monoclinic CsTeSe3 in #14 by r2SCAN meta-GGA -> unit cell volume 707.6 Å³, number of formula units Z 4